Electrons in Hg4Se3S (space group Pmn21) was studied in HSE06 + spin-orbit coupling, where its maximum PF/τ at 300 K equals 0.55 ×10¹⁰ W/(m K² s), its maximum PF/τ at 600 K equals 1.8 ×10¹⁰ W/(m K² s) and its maximum PF/τ at 900 K equals 3.6 ×10¹⁰ W/(m K² s).